Calculations on ZrVAl [Imma] with r2SCAN yield a formation energy relative to the convex hull of 37 meV per atom, a cohesive energy of the solid of 5.01 eV per atom, a DOS(EF) of 0.61 per eV per atom, a Sommerfeld constant without mass enhancement of 4.32 mJ/(mol K²) and a density of 5.23 g/cm^3.